Simulation summary

Crystal, Symmetry, Theory, Result
Zr2AgZn16, R3m, DFT (r2SCAN), average net Bader charge per Zr atom 1.46 e; average net Bader charge per Ag atom -0.48 e; average net Bader charge per Zn atom -0.15 e
La2Al2Sn, Cmcm, DFT (r2SCAN), average net Bader charge per La atom 1.32 e; average net Bader charge per Al atom -0.36 e; average net Bader charge per Sn atom -1.92 e
Nd2MoTe3O12, Pnma, r²SCAN+rVV10, average net Bader charge per Nd atom 2.30 e; average net Bader charge per Mo atom 2.72 e; average net Bader charge per Te atom 2.41 e; average net Bader charge per O atom -1.21 e
C14H26N4, P-1, r²SCAN+rVV10, average net Bader charge per C atom 0.20 e; average net Bader charge per H atom 0.01 e; average net Bader charge per N atom -0.78 e
Ba2Au3Ga, Pmm2, DFT (r2SCAN), average net Bader charge per Ba atom 1.32 e; average net Bader charge per Au atom -0.87 e; average net Bader charge per Ga atom -0.03 e
Ba2Cd3Bi4, Cmce, r²SCAN+rVV10, average net Bader charge per Ba atom 1.25 e; average net Bader charge per Cd atom 0.15 e; average net Bader charge per Bi atom -0.73 e
Rb2Pu2O5, P4/mmm, r²SCAN+U, average net Bader charge per Rb atom 0.82 e; average net Bader charge per Pu atom 2.34 e; average net Bader charge per O atom -1.27 e
Zr5Ir2, C2/c, DFT (r2SCAN), average net Bader charge per Zr atom 1.20 e; average net Bader charge per Ir atom -2.99 e
Ag4InGa3, Imm2, DFT (r2SCAN), average net Bader charge per Ag atom -0.17 e; average net Bader charge per In atom 0.31 e; average net Bader charge per Ga atom 0.13 e
CoRhIrPt, P4mm, DFT (r2SCAN), average net Bader charge per Co atom 0.53 e; average net Bader charge per Rh atom 0.14 e; average net Bader charge per Ir atom -0.27 e; average net Bader charge per Pt atom -0.39 e
Ca2Pt3Si5, Ibam, DFT (r2SCAN), average net Bader charge per Ca atom 1.41 e; average net Bader charge per Pt atom -1.78 e; average net Bader charge per Si atom 0.50 e
V2Rh3Ir3, Pm, DFT (r2SCAN), average net Bader charge per V atom 1.34 e; average net Bader charge per Rh atom -0.30 e; average net Bader charge per Ir atom -0.59 e
Cs3SnCl7, P4/mbm, r²SCAN+rVV10, average net Bader charge per Cs atom 0.88 e; average net Bader charge per Sn atom 2.15 e; average net Bader charge per Cl atom -0.69 e
C16H14F2O3S, P1, r²SCAN+rVV10, average net Bader charge per C atom 0.16 e; average net Bader charge per H atom 0.06 e; average net Bader charge per O atom -1.18 e; average net Bader charge per S atom 1.46 e; average net Bader charge per F atom -0.69 e
SrAu2Zn5, Immm, DFT (r2SCAN), average net Bader charge per Sr atom 1.41 e; average net Bader charge per Au atom -1.09 e; average net Bader charge per Zn atom 0.15 e
TmBi2O4Br, P4/mmm, DFT (r2SCAN), average net Bader charge per Tm atom 2.26 e; average net Bader charge per Bi atom 1.86 e; average net Bader charge per O atom -1.32 e; average net Bader charge per Br atom -0.72 e
C14H8N2, P2_1/c, r²SCAN+rVV10, average net Bader charge per C atom 0.14 e; average net Bader charge per H atom 0.08 e; average net Bader charge per N atom -1.29 e
Ac3RuO6(BO3), P6_3, DFT (r2SCAN), average net Bader charge per Ac atom 2.35 e; average net Bader charge per Ru atom 2.22 e; average net Bader charge per B atom 2.39 e; average net Bader charge per O atom -1.30 e
Li2SrSiO4, P3_121, DFT (r2SCAN), average net Bader charge per Li atom 0.89 e; average net Bader charge per Sr atom 1.62 e; average net Bader charge per Si atom 3.29 e; average net Bader charge per O atom -1.67 e
CuMgV2O7, P2/c, r²SCAN+U, average net Bader charge per Cu atom 1.30 e; average net Bader charge per Mg atom 1.78 e; average net Bader charge per V atom 2.32 e; average net Bader charge per O atom -1.10 e
MgNi3Sn2, P6/mmm, DFT (r2SCAN), average net Bader charge per Mg atom 1.59 e; average net Bader charge per Ni atom -0.42 e; average net Bader charge per Sn atom -0.16 e
CdMnCl6, R-3m, r²SCAN+U+rVV10, average net Bader charge per Cd atom 1.23 e; average net Bader charge per Mn atom 1.66 e; average net Bader charge per Cl atom -0.48 e
Pt2Ag2Au5, P-1, DFT (r2SCAN), average net Bader charge per Pt atom -0.14 e; average net Bader charge per Ag atom 0.30 e; average net Bader charge per Au atom -0.06 e
K4Pa3UN8, R-3m, DFT (r2SCAN), average net Bader charge per K atom 0.77 e; average net Bader charge per Pa atom 2.51 e; average net Bader charge per U atom 2.36 e; average net Bader charge per N atom -1.62 e
La4Ru2Ag, Cc, DFT (r2SCAN), average net Bader charge per La atom 1.10 e; average net Bader charge per Ru atom -1.66 e; average net Bader charge per Ag atom -1.09 e
KReBr6, C2/c, r²SCAN+rVV10, average net Bader charge per K atom 0.85 e; average net Bader charge per Re atom 1.57 e; average net Bader charge per Br atom -0.40 e
Fe2VAl, P4/mmm, DFT (r2SCAN), average net Bader charge per Fe atom -1.44 e; average net Bader charge per V atom 1.00 e; average net Bader charge per Al atom 1.89 e
HfBe5, P6/mmm, DFT (r2SCAN), average net Bader charge per Hf atom 1.36 e; average net Bader charge per Be atom -0.27 e
TmCuGe, P63/mmc, DFT (r2SCAN), average net Bader charge per Tm atom 1.66 e; average net Bader charge per Cu atom -0.48 e; average net Bader charge per Ge atom -1.18 e
Rb4La3SbS8, R-3m, r²SCAN+rVV10, average net Bader charge per Rb atom 0.80 e; average net Bader charge per La atom 1.91 e; average net Bader charge per Sb atom 1.29 e; average net Bader charge per S atom -1.28 e
AuIn6Ge2, P-62m, DFT (r2SCAN), average net Bader charge per Au atom -1.08 e; average net Bader charge per In atom 0.37 e; average net Bader charge per Ge atom -0.58 e
Na6BiF12, P-1, DFT (r2SCAN), average net Bader charge per Na atom 0.90 e; average net Bader charge per Bi atom 3.01 e; average net Bader charge per F atom -0.70 e